Calculated properties

Crystal	Symmetry	Functional	Conventional cell volume [Å³]	Number of formula units Z
Ac4Ni4Hf3Sn4F8	P-3m1	DFT-HSE06	426.7	1
WMoS3Te	P3m1	PET-MAD-S 1.6+D3(BJ) (machine-learned potential)	117.2	1